Cu2MgGeSe4 (Pmn21) was studied in r2SCAN+rVV10, where its conventional cell volume equals 357.4 Å³ and its number of atoms in the cell equals 16.

Within BLYP, infinite-layer CuO₂Sr is found to have a unit cell volume (Z = 1) of 57.15 Å³.

Ge₂O₃S (P2₁) was studied in DFT (LDA), where its cell volume V equals 192.7 Å³, its number of formula units Z equals 2 and its volume per atom equals 16.06 Å³.

Within DFT (r2SCAN), Ca3NbO5 (Cmc21) is found to have a cell volume of 475.2 Å³ and a number of atoms in the cell of 36.

Within r2SCAN+D3, zinc phosphorus trisulfide (C2/m) is found to have a unit cell volume (20 atoms) of 393.0 Å³.

NTaW (P4/nmm) was studied in DFT (r2SCAN), where its unit cell volume equals 74.52 Å³ and its number of formula units Z equals 2.

Within PW91, CO2 (P6422) is found to have a cell volume of 74.91 Å³ and a number of formula units Z of 3.

C₆GePb₂Si₃ (P31m) was studied in DFT (PBE), where its unit cell volume (12 atoms) equals 159.2 Å³.

FeGd₆Sb₂ (P6̄2m) was studied in DFT (PBE), where its cell volume (9 atoms) equals 251.7 Å³.

Within GFN1-xTB (tight binding), HfMo₂S₈W (P6̄m2) (remark: doubtful: it relaxed to a cell whose proportions differ from the given one's by over 8%) is found to have a unit cell volume (Z = 1) of 221.0 Å³.

Within DFT (PBEsol), Ruddlesden–Popper Ba₃O₇Sn₂ is found to have a cell volume of 369.2 Å³ and a number of atoms in the cell of 24.

Within DFT (PBEsol), Ag₂HfRb₂Te₄ (C2/m) is found to have a volume of the unit cell (18 atoms) of 550.1 Å³ and a volume per atom of 30.56 Å³.

CuAl2-type NiTa₂ was studied in PET-OMat-S (machine-learned potential), where its conventional cell volume (Z = 4) equals 187.5 Å³.

Ge₆Mn₆Sr (Cmmm) was studied in DFT (r2SCAN), where its unit cell volume equals 440.7 Å³ and its number of formula units Z equals 2.

NNiPtSr₂ (P4/mmm) was studied in DFT (r2SCAN), where its unit cell volume (Z = 1) equals 99.95 Å³.

KS₂Sb (P2₁/c) was studied in r2SCAN+rVV10, where its unit cell volume equals 445.0 Å³ and its number of atoms in the cell equals 16.